DFT results

Within r²SCAN, PdCu2 (Fd-3m, cubic) is found to have a volume of the unit cell (Z = 8) of 303.5 Å³ and a volume per atom of 12.65 Å³.
SrPbSn2O6 (Pmm2, orthorhombic) was studied in GGA-PBEsol, where its unit cell volume (Z = 1) equals 136.3 Å³ and its volume per atom equals 13.63 Å³.
Within PET-MAD-S 1.6+D3(BJ) (machine-learned potential), LiNbRhGa (F-43m, cubic) is found to have a cell volume V of 224.5 Å³ and a number of formula units Z of 4.
Within MACE-MPA-0 (machine-learned potential), FePdNiPt (P4/mmm, tetragonal) is found to have a unit cell volume (Z = 2) of 110.2 Å³.
ordered MgS0.25Se0.75 (R3m, rhombohedral) was studied in GGA-PBE, where its cell volume V (hexagonal axes) equals 622.5 Å³ and its number of atoms in the cell equals 24.
Within rev-vdW-DF2, WSeTe (P-3m1, trigonal) is found to have a unit-cell volume (6 atoms) of 137.8 Å³.
Within r²SCAN, MgTiCuZn (F-43m) is found to have a cell volume V of 240.9 Å³ and a number of atoms in the cell of 16.
In4SnTe5 (I4/mmm, tetragonal) was studied in MACE-MPA-0 (machine-learned potential), where its unit-cell volume equals 631.1 Å³ and its number of formula units Z equals 2.
HfZrAs (I4/mmm, tetragonal) was studied in r²SCAN, where its volume of the unit cell (Z = 4) equals 233.6 Å³ and its volume per atom equals 19.47 Å³.
Ca2CdZn2Te5 (I-4m2, tetragonal) was studied in HSEsol, where its unit cell volume (Z = 2) equals 692.4 Å³ and its volume per atom equals 34.62 Å³.
Within GGA-PBE, face-centered cubic Ir is found to have a unit cell volume (4 atoms) of 57.94 Å³.
Within HSE06, Mg2Ge2As3P (C2, monoclinic) is found to have a cell volume (16 atoms) of 383.8 Å³.